Values from experiment

composition, source, unit-cell volume
"NpOS (PbFCl type, P4/nmm, Z = 2)", experimental, "96.89 Å³, or 16.15 Å³ per atom"